HfIrAl (space group F-43m, cubic); LDA (remark: without LO-TO splitting); top optical phonon 256 cm⁻¹
NiAl(110) on MgO(110) (rock salt structure); r2SCAN+rVV10 (remark: this method failed a lab check: a work of adhesion's change between two substrates); work of separation 2.02 J/m²; work of adhesion (at most twice the metal's surface energy) 2.02 J/m²; contact angle 89 degrees
Sr2NiRhSn4 (space group Amm2, orthorhombic); r²SCAN; mean interband ε2 from 800 to 2500 nm 22
LiBaPaSe3 (space group P21/m, monoclinic); HSE06; calculated band gap 0.00 eV
Rb4Zr6BCl18 (space group C2/m, monoclinic); r2SCAN+rVV10; energy above hull 12 meV/atom; cohesive energy 4.58 eV/atom; density 3.25 g/cm³
LaCu2Sn (space group Pmmn); r²SCAN; electrons per atom (filled shells, La 5d) 2.3; band centre from the Fermi level (filled shells, La 5d) -2.14 eV; electrons per atom (filled shells, La 4f) 0.2; band centre from the Fermi level (filled shells, La 4f) -1.90 eV; electrons per atom (filled shells, Cu 3d) 9.7; band centre from the Fermi level (filled shells, Cu 3d) -3.28 eV
Sc6Co5Cu (space group Immm, orthorhombic); r²SCAN; volume 15.9 Å³ per atom
ZrPtGeSi (space group Pmn21, orthorhombic); r²SCAN; volume 17.2 Å³ per atom
HfTi5Si4 (space group P4/m, tetragonal); MS2 (remark: doubtful: it includes the strain energy of another functional's geometry); energy of formation -0.69 eV per atom
PtAsP (space group P213, cubic), (1 1 0) slab, top layer As, then Pt2AsP; r²SCAN; filled surface states above valence top 0.18 eV; empty surface states below conduction bottom 0.34 eV; tensile surface stress averaged over directions 1.5 N/m
Ba6CoSc2Ta3O18 (space group P-6m2, hexagonal); r2SCAN+rVV10; density 7.27 g/cm³; energy above competing phases 23 meV/atom; cohesive energy 6.76 eV/atom
ZnNi4O5 (space group C2/m, monoclinic); r²SCAN; largest atomic moment 1.59 μB; magnetisation 0.00 T; lead of parallel spins over the best other order -124 meV per magnetic atom
RbCdPdF6 (space group Imma, orthorhombic); r²SCAN; electrons per atom (filled shells, F 2p) 5.7; band centre from the valence band top (filled shells, F 2p) -3.74 eV
Rb2CaH4 (space group I4/mmm, tetragonal); r²SCAN; highest phonon frequency 1325 cm-1; highest longitudinal phonon frequency at gamma 1231 cm-1; mean phonon frequency 432 cm-1; Debye temperature of the mean phonon frequency 829 K; widest phonon gap 150 cm-1; zero point energy 80.3 meV/atom
CaIr12B6 (space group R-3m, rhombohedral); r²SCAN; mean Bader basin volume (Ca) 13.7 Å³; mean Bader basin volume (Ir) 16.0 Å³; mean Bader basin volume (B) 6.6 Å³
Pt4CuB2 (space group P-3m1, trigonal), (10-10) slab; r²SCAN; surface energy 1.29 J/m²